compound & symmetry & theory & result \\
\hline
ν-samarium orthoborate & - & r2SCAN meta-GGA & density 5.88 g/cm³; energy above competing phases -74 meV/atom \\
Na2GeO3 & Cmc21 & HSE06 hybrid DFT & net magnetic moment 0.0 μB per atom \\